Calculated properties

r²SCAN run on PtCu₄Au in Pmmm, orthorhombic finished: plasma energy ħω_p = 6.38 eV, rms Fermi velocity ⟨v_F²⟩^(1/2) = 8.48 ×10⁵ m/s, ρ0λ product = 10.7 ×10⁻¹⁶ Ω m², minimum unscreened plasma frequency = 6.30 eV, ħω_p (max) = 6.47 eV, product of bulk resistivity and mean free path (ρ0λ) along the optimal axis = 9.93 ×10⁻¹⁶ Ω m²
r²SCAN run on CaPtGe3 in I4mm finished: elastic shear modulus = 28.3 GPa, Young's modulus of elasticity = 77.0 GPa, Poisson coefficient = 0.36, volumetric mass density = 7.60 g cm⁻³, bulk modulus of elasticity = 92.4 GPa, Ranganathan–Ostoja-Starzewski anisotropy index = 0.08
r2SCAN+rVV10 run on Ba₃CaSe₄ in Cmmm, orthorhombic, 300 K finished: cubic force at classical thermal amplitudes (% of harmonic) = 19, percentage contribution of four-phonon processes to the scattering of heat-carrying phonons = 11, coherence contribution to lattice thermal conductivity in percent = 4
PET-OMAD-S (machine-learned potential) run on Cu3AsSe4 in P-43m finished: volume = 21.0 Å^3/atom